r²SCAN gives SrZnGe [P63/mmc] a mean Bader charge (Sr) of 1.40 e, a mean Bader charge (Zn) of -0.17 e and a mean Bader charge (Ge) of -1.22 e.
GGA-PBEsol gives cubic AgLuFr2Br6 [Fm-3m, cubic] (uniaxially strained by +1.5% along [110], zero transverse strain) an energy relative to the unstrained cell of 0.899 meV/atom and a uniaxial stress, positive in tension of 0.555 GPa.
r²SCAN+rVV10 predicts that a (331) slab of cubic Fe2Nb [Fd-3m, cubic] has a surface energy of 3.09 J/m2.
r²SCAN+rVV10 predicts that Cu2ZnGeSe4 (001) covered by YPt3 (100) (remark: this method failed a lab check: work of separation) has a work of separation of 1.74 J/m².
DFT-LDA predicts that tetragonal Al2Cu2NiRhHf2 [P-4m2, tetragonal] has an energy of formation of -0.59 eV/atom.
r²SCAN+rVV10 gives Sr2SnS3 [C2/c] an energy above hull of 43 meV/atom, a cohesive energy of 4.56 eV/atom, a density of 4.06 g/cm³ and a formation energy with spin-orbit coupling of -1.791 eV/atom.
r²SCAN predicts that double perovskite WCa3O6 has a net moment of 0.00 μB/atom.
r²SCAN+U+rVV10 gives orthorhombic In2MnCl4 [Pbam, orthorhombic] a net moment of 0.00 μB/atom.